Calculated properties

According to r2SCAN meta-GGA, LaRuF6 (lanthanum ruthenium fluoride) (space group Fm-3m, No. 225) has a volume of 20.1 Å³/atom. At the r2SCAN meta-GGA level, LiCuAu2 (space group P4/mmm) shows a unscreened plasma energy of free electrons of 7.48 eV, a least unscreened plasma energy over polarisations of 6.36 eV, a plasmonic quality −ε1/ε2 at 633 nm of 2.1, a sunlight absorbed by an opaque piece of 20 %, a daylight through a 10 nm film of 44 % and a width of hyperbolic range of 0.00 eV. According to r2SCAN+rVV10, Tl3Sm3HfS8 (space group R-3m) has a distance to the next valence band of 0.56 eV. According to r2SCAN meta-GGA, HgP (mercury phosphide) (space group C2/m, No. 12) has a net moment of 0.00 μB/atom. According to r2SCAN with HSE06 band edges, Mg_Na in NaErS2 (sodium erbium sulfide) (space group R-3m, No. 166) (in the growth limit that most favours this defect) (remark: further charges may be stable) has a formation energy with Fermi level at valence band top (charge +1) of -2.39 eV and a formation energy with Fermi level at valence band top (charge 0) of 0.82 eV. At the r2SCAN+U level, GdVO3 (space group Pnma) shows a bulk modulus of 194 GPa. At the r2SCAN+D3(BJ) level, Br substituting for Se (site 3 of 3) in TaW3S5Se3 (space group P1) (1 in 6) shows a lattice constant a of 3.255 Å, a lattice constant b of 5.637 Å, a lattice constant c of 12.79 Å, a mean distance from the doped site to its 3 nearest neighbours of 2.597 Å and a change in volume per atom of -1.555 %. According to r2SCAN+rVV10, Ca6PtSb2 (calcium platinum antimonide) (space group P-62m, No. 189) has a net spin moment (with spin-orbit coupling) of 0.59 μB per formula unit. At the r2SCAN meta-GGA level, ZrNiRhGa intermetallic (space group I-4m2, No. 119) shows a quadrupole coupling size (Ni) of 19.7 MHz, a highest NQR line (Ni) of 9.87 MHz, a field gradient Vzz (Rh) of -5.28 ×10²¹ V/m², a field gradient's asymmetry (Rh) of 0.00, a field gradient Vzz (Ga) of 2.25 ×10²¹ V/m² and a field gradient's asymmetry (Ga) of 0.00. At the r2SCANh level, TiPoO4 (space group P2/c, No. 13) shows a volume of 11.8 Å³/atom. According to r2SCAN+rVV10, a film of hexagonal Re (0001) on rhombohedral InBO3 (10-11) (remark: this method failed a lab check: work of separation) has a work of separation of 1.46 J/m². According to r2SCAN+rVV10, Ga2TeSe2 (space group Cc) (at 300 K) has a median free path (heat carriers) of 63 nm, a median speed (heat carriers) of 1.7 km/s and a median lifetime (heat carriers) of 34 ps. At the r2SCAN meta-GGA level, YGaAl4 intermetallic (space group Immm, No. 71) shows a wavelength (dip in reflectance) of 570 nm and a reflectance (dip in reflectance) of 69 %. At the r2SCAN+rVV10 with HSE06 band edges level, Te on Zn's site in Zn4Te3Se (space group P-43m) shows a zero phonon line (hole capture at charge -1) of 1.33 eV, a relaxation energy (hole capture at charge -1) of 0.81 eV, an emission peak if radiative (hole capture at charge -1) of 0.52 eV and an emission width at 300 K (hole capture at charge -1) of 0.48 eV. At the r2SCAN meta-GGA level, Mn3Zr3S8 (manganese zirconium sulfide) (space group R-3m, No. 166) shows an elastic constant (C11) of 122 GPa, an elastic constant (C12) of 63.0 GPa, an elastic constant (C13) of 53.1 GPa, an elastic constant (C33) of 119 GPa, an elastic constant (C44) of 20.8 GPa and an elastic constant (C14) of 4.4 GPa. According to r2SCAN meta-GGA, YAg2In intermetallic (space group P63/mmc, No. 194) has a unscreened plasma energy of free electrons of 4.54 eV, a least unscreened plasma energy over polarisations of 3.91 eV, a lowest plasmon of 11.14 eV, a sunlight absorbed by an opaque piece of 42 %, a daylight through a 10 nm film of 30 % and a width of hyperbolic range of 0.00 eV.